DFT results

## SrAg4CTe (space group R3m)
AM05 results
unit cell volume (hexagonal axes): 430.5 Å³
number of atoms in the cell: 21

## Pb2Zn3S2Se3 (space group Imm2)
WC results
unit cell volume: 535.5 Å³
number of formula units Z: 2

## Na2AgCeBr6 (space group C2)
r²SCAN+U results
unit cell volume (Z = 2): 626.2 Å³

## In3P2Sb (space group Cm)
PET-MAD-S 1.6+D3(BJ) (machine-learned potential) results
unit cell volume (Z = 4): 675.6 Å³
volume per atom: 28.15 Å³

## Mg2ScAg (space group F-43m)
PBEsol results
unit cell volume: 313.5 Å³
number of atoms in the cell: 16

## Ba2Ni2Pt (space group P-3m1)
PBEsol results
unit cell volume (Z = 1): 144.2 Å³

## LiZrIrSn (space group P4/nmm)
PBEsol results
unit cell volume: 138.6 Å³
number of formula units Z: 2

## copper mercury iodide (space group P-42m)
PBE results
unit cell volume (7 atoms): 245.3 Å³

## Bi2Sb2PoSe2 (space group R-3m)
r²SCAN+D4 results
unit cell volume (hexagonal axes): 664.4 Å³
number of formula units Z: 3
volume per atom: 31.64 Å³

## In5GaAs3Sb3 (space group Pmm2)
WC results
unit cell volume (12 atoms): 370.7 Å³

## gadolinium oxybromide (space group P4/nmm)
PBEsol results
unit cell volume: 125.1 Å³
number of atoms in the cell: 6
volume per atom: 20.86 Å³

## BaPd2As2 (space group C2/m)
r²SCAN+rVV10 results
unit cell volume (10 atoms): 210.2 Å³

## KV4O10 (space group Cmcm)
r²SCAN results
unit cell volume (Z = 4): 795.0 Å³
volume per atom: 13.25 Å³

## Ti2FeIr (space group P4/mmm)
PBEsol results
unit cell volume: 54.20 Å³
number of atoms in the cell: 4

## Y2Cu2O5 (space group C2/m)
SevenNet-0 (machine-learned potential) results
unit cell volume (Z = 2): 224.7 Å³

## HfSi4Ge5 (space group I-4m2)
SevenNet-0 (machine-learned potential) results
unit cell volume (20 atoms): 459.0 Å³

## TeSO6 (space group R-3)
TPSS results
unit cell volume (hexagonal axes): 234.9 Å³
number of formula units Z: 3

## WC-type niobium mononitride (space group P-6m2)
r²SCAN results
unit cell volume (2 atoms): 21.72 Å³

## Cd2Si2AsN3 (space group C2)
PET-OMat-S (machine-learned potential) results
remark: doubtful: it relaxed to a cell whose proportions differ from the given one's by over 8%
unit cell volume (Z = 2): 249.4 Å³

## gallium(II) telluride (space group I4/mcm)
r²SCAN+rVV10 results
unit cell volume: 442.6 Å³
number of formula units Z: 8

## B2 strontium sulphide
PBEsol results
unit cell volume: 46.82 Å³
number of atoms in the cell: 2
volume per atom: 23.41 Å³

## titanium orthosilicate (space group F-43m)
PBEsol results
unit cell volume: 491.0 Å³
number of atoms in the cell: 24
volume per atom: 20.46 Å³

## ReMo3S8 (space group Imm2)
GFN1-xTB (tight binding) results
remark: doubtful: it relaxed to a cell whose proportions differ from the given one's by over 8%
unit cell volume (Z = 2): 425.7 Å³
volume per atom: 17.74 Å³

## NaScO2 (space group R-3m)
HSE06 results
unit cell volume (hexagonal axes, 12 atoms): 168.9 Å³

## Ge5STe4 (space group I4/mmm)
PBE results
unit cell volume: 517.9 Å³
number of formula units Z: 2

## HfZr2NbAl3 (space group P-6m2)
r²SCAN results
unit cell volume (7 atoms): 130.9 Å³
volume per atom: 18.70 Å³

## Ca3Mn2N2F4 (space group Immm)
r²SCAN results
unit cell volume (22 atoms): 298.5 Å³
volume per atom: 13.57 Å³

## ordered Ta0.5Nb0.5As (space group Imm2)
r²SCAN results
unit cell volume: 139.7 Å³
number of atoms in the cell: 8

## Ba3CrO5 (space group I4/mcm)
r²SCAN+U results
unit cell volume (Z = 4): 622.1 Å³

## TiCdMg2 (space group P4/mmm)
HSE06 results
unit cell volume: 78.70 Å³
number of atoms in the cell: 4
volume per atom: 19.67 Å³

## Cu4SO (space group P-43m)
MACE-MPA-0 (machine-learned potential) results
unit cell volume: 99.12 Å³
number of formula units Z: 1

## HgMoF6 (space group R-3)
PBEsol results
unit cell volume (hexagonal axes): 470.6 Å³
number of atoms in the cell: 24
volume per atom: 19.61 Å³